Simulation summary

Crystal; Space group; Theory; Elastic constant (C11) [GPa]; Elastic constant (C12) [GPa]; Elastic constant (C13) [GPa]; Elastic constant (C33) [GPa]; Elastic constant (C44) [GPa]
NdPdSn; P-62m, No. 189; r2SCAN meta-GGA; 152; 57.8; 74.6; 140; 51.9